DFT results

Ba2Zn2AsPO (Cm) by r²SCAN -> nearest neighbours (Zn–O) 2.07 Å, nearest neighbours (Zn–P) 2.41 Å, nearest neighbours (Zn–As) 2.47 Å, nearest neighbours (Ba–O) 2.77 Å
Ca1 Cs1 F6 Y1 (Imma) by r²SCAN -> nearest neighbours (Y–F) 2.16 Å, nearest neighbours (Ca–F) 2.19 Å, nearest neighbours (Cs–F) 2.88 Å
Ba2 Ca3 Sr2 (P-1) by r²SCAN -> nearest neighbours (Ba–Ca) 4.03 Å, nearest neighbours (Sr–Ca) 4.03 Å
Mo3 Ta1 Ti2 (Cmmm) by r²SCAN -> nearest neighbours (Ti–Mo) 2.71 Å, nearest neighbours (Ta–Mo) 2.76 Å
TlAmTe2 (R-3m) by r2SCAN+rVV10 -> nearest neighbours (Am–Te) 3.14 Å, nearest neighbours (Tl–Te) 3.43 Å
Br9 Cr2 Pb1 Rb3 (Cm) by r2SCAN+U+rVV10 -> nearest neighbours (Cr–Br) 2.51 Å, nearest neighbours (Pb–Br) 2.87 Å, nearest neighbours (Rb–Br) 3.36 Å
Li4 P2 Sr1 (R-3m) by r²SCAN -> nearest neighbours (Li–P) 2.48 Å, nearest neighbours (Sr–P) 3.22 Å
As1 Sb1 Ti2 Zr2 (I4mm) by r²SCAN -> nearest neighbours (Ti–As) 2.71 Å, nearest neighbours (Ti–Sb) 2.83 Å, nearest neighbours (Zr–As) 2.83 Å
La3Au2Zn3 (Cmcm) by r²SCAN -> nearest neighbours (Zn–Zn) 2.56 Å, nearest neighbours (Au–Zn) 2.67 Å, nearest neighbours (La–Zn) 3.13 Å, nearest neighbours (La–Au) 3.18 Å
Rb2PbPaSe4 (P2/m) by r2SCAN+rVV10 -> nearest neighbours (Pa–Se) 2.83 Å, nearest neighbours (Pb–Se) 3.06 Å, nearest neighbours (Rb–Se) 3.35 Å
L10 TiGa (P4/mmm) by r²SCAN -> nearest neighbours (Ti–Ga) 2.79 Å
N2 Pa1 Sb1 U1 (I4mm) by r²SCAN -> nearest neighbours (Pa–N) 2.25 Å, nearest neighbours (U–N) 2.31 Å, nearest neighbours (U–Sb) 3.40 Å
B2 Ba2 Cl1 Ho1 O6 (P21/m) by r²SCAN -> nearest neighbours (B–O) 1.35 Å, nearest neighbours (Ho–O) 2.24 Å, nearest neighbours (Ba–O) 2.63 Å, nearest neighbours (Ba–Cl) 3.17 Å
I4 Np1 (C2/c) by r2SCAN+rVV10 -> nearest neighbours (Np–I) 2.88 Å
BaY5Zn6 (Cmmm) by r²SCAN -> nearest neighbours (Y–Zn) 2.99 Å, nearest neighbours (Ba–Zn) 3.25 Å
O10 Pu1 U4 (R-3m) by r2SCAN+U -> nearest neighbours (U–O) 2.26 Å, nearest neighbours (Pu–O) 2.38 Å
Ti3AlC (Cmcm) by r²SCAN -> nearest neighbours (Ti–C) 2.10 Å, nearest neighbours (Ti–Al) 2.74 Å
Ba1 Ge2 Pd4 Sr1 (P-6m2) by r²SCAN -> nearest neighbours (Pd–Ge) 2.58 Å, nearest neighbours (Sr–Pd) 3.12 Å, nearest neighbours (Ba–Pd) 3.30 Å
La1 Mn1 N3 (Cmcm) by r²SCAN -> nearest neighbours (N–N) 1.27 Å, nearest neighbours (Mn–N) 1.82 Å, nearest neighbours (La–N) 2.57 Å
tantalum pentoxide (Ta2O5) (Pbam) by r²SCAN -> nearest neighbours (Ta–O) 1.81 Å
Cr2 In1 Pt9 (P4/mmm) by r²SCAN -> nearest neighbours (Pt–Pt) 2.74 Å, nearest neighbours (Cr–Pt) 2.75 Å, nearest neighbours (Pt–In) 2.78 Å
Zr2InC MAX phase (P63/mmc) by r²SCAN -> nearest neighbours (Zr–C) 2.30 Å, nearest neighbours (Zr–In) 3.18 Å
barium gadolinium tantalate (Ba2GdTaO6) (C2/m) by r²SCAN -> nearest neighbours (Ta–O) 2.00 Å, nearest neighbours (Gd–O) 2.28 Å, nearest neighbours (Ba–O) 2.75 Å
Cu1 Pd9 Ti2 (P4/mmm) by r²SCAN -> nearest neighbours (Ti–Pd) 2.67 Å, nearest neighbours (Pd–Pd) 2.73 Å, nearest neighbours (Pd–Cu) 2.75 Å
C15H11Br2MnN3 (C2/c) by r2SCAN+rVV10 -> nearest neighbours (C–H) 1.08 Å, nearest neighbours (C–N) 1.33 Å, nearest neighbours (Mn–N) 2.18 Å, nearest neighbours (Mn–Br) 2.50 Å
As1 Cs1 Hg1 Se3 (P21/c) by r2SCAN+rVV10 -> nearest neighbours (As–Se) 2.38 Å, nearest neighbours (Hg–Se) 2.60 Å, nearest neighbours (Cs–Se) 3.64 Å
Ag1 Ga10 La2 (I4/mmm) by r²SCAN -> nearest neighbours (Ga–Ga) 2.45 Å, nearest neighbours (Ag–Ga) 2.63 Å, nearest neighbours (La–Ga) 3.32 Å
Pd9 Rh3 Ta4 (P-6m2) by r²SCAN -> nearest neighbours (Ta–Rh) 2.64 Å, nearest neighbours (Pd–Pd) 2.75 Å, nearest neighbours (Ta–Pd) 2.77 Å
Ga3 Hf4 Rh1 (Pmm2) by r²SCAN -> nearest neighbours (Ga–Ga) 2.50 Å, nearest neighbours (Rh–Ga) 2.60 Å, nearest neighbours (Hf–Rh) 2.66 Å, nearest neighbours (Hf–Ga) 2.75 Å
P3 Sc1 Y2 (I4/mmm) by r²SCAN -> nearest neighbours (Sc–P) 2.71 Å, nearest neighbours (Y–P) 2.76 Å
Co16 V1 Y2 (R3m) by r²SCAN -> nearest neighbours (V–Co) 2.27 Å, nearest neighbours (Co–Co) 2.37 Å, nearest neighbours (Y–Co) 2.92 Å
HfP2O7 (Pnnm) by r²SCAN -> nearest neighbours (P–O) 1.51 Å, nearest neighbours (Hf–O) 2.05 Å